| compound | symmetry | system | theory | result |
|---|---|---|---|---|
| Pt2IrCo2 | No. 92 | - | DFT-r2SCAN | density 17.21 g/cm³; energy above competing phases 88 meV/atom; cohesive energy 5.61 eV/atom; states at Fermi level 0.82 per eV per atom |
| CsSnH3F4 | No. 2 | nonmagnetic calculation | r²SCAN+rVV10 | volume 15 Å³/atom |